Calculated properties

r2SCAN+rVV10 run on ScPoI (Pmmn) finished: effective mass of electrons in the layer plane = 0.63 m₀, n-type DOS effective mass = 1.7 m₀, CB effective density of states at 300 K = 5.4e+19 cm⁻³, CB1–CB2 separation = 0.00 eV, hole effective mass mp* = 0.36 m₀, intralayer hole effective mass = 0.24 m₀
r2SCAN+rVV10 run on YScBrCl₂ (C2/m) finished: effective mass of electrons in the layer plane = 1.7 m₀, n-type DOS effective mass = 3.2 m₀, CB effective density of states at 300 K = 1.4e+20 cm⁻³, CB1–CB2 separation = 0.09 eV, hole effective mass mp* = 14 m₀, intralayer hole effective mass = 11 m₀
r2SCAN+rVV10 run on TeSO₅ (P1̄) finished: effective mass of electrons in the layer plane = 6.2 m₀, n-type DOS effective mass = 6.9 m₀, CB effective density of states at 300 K = 4.5e+20 cm⁻³, CB1–CB2 separation = 0.00 eV, hole effective mass mp* = 8.6 m₀, intralayer hole effective mass = 7.7 m₀
r2SCAN+U+rVV10 run on PbV(OH)₂F₃ (P1̄) finished: effective mass of electrons in the layer plane = 42 m₀, n-type DOS effective mass = 22 m₀, CB effective density of states at 300 K = 2.7e+21 cm⁻³, gap to the next-higher conduction band in the same spin channel = 0.00 eV, hole effective mass mp* = 9.8 m₀, intralayer hole effective mass = 6.7 m₀
r2SCAN+rVV10 run on GaPoBr (Pnnm) finished: effective mass of electrons in the layer plane = 0.16 m₀, n-type DOS effective mass = 0.22 m₀, CB effective density of states at 300 K = 2.6e+18 cm⁻³, CB1–CB2 separation = 0.34 eV, hole effective mass mp* = 0.38 m₀, intralayer hole effective mass = 0.27 m₀
r2SCAN+U+rVV10 run on monoclinic MnSO₃·3H₂O finished: effective mass of electrons in the layer plane = 9.2 m₀, n-type DOS effective mass = 7.6 m₀, CB effective density of states at 300 K = 5.3e+20 cm⁻³, gap to the next-higher conduction band in the same spin channel = 0.00 eV, hole effective mass mp* = 19 m₀, intralayer hole effective mass = 14 m₀
r2SCAN+rVV10 run on LiBNH5 (Pbca) finished: effective mass of electrons in the layer plane = 0.63 m₀, n-type DOS effective mass = 0.60 m₀, CB effective density of states at 300 K = 1.2e+19 cm⁻³, CB1–CB2 separation = 0.63 eV, hole effective mass mp* = 2.6 m₀, intralayer hole effective mass = 1.9 m₀
r2SCAN+rVV10 run on C₇H₁₄ClN₁₀NdO₆ (P1̄) finished: effective mass of electrons in the layer plane = 18 m₀, n-type DOS effective mass = 9.2 m₀, CB effective density of states at 300 K = 7e+20 cm⁻³, CB1–CB2 separation = 0.00 eV, hole effective mass mp* = 26 m₀, intralayer hole effective mass = 28 m₀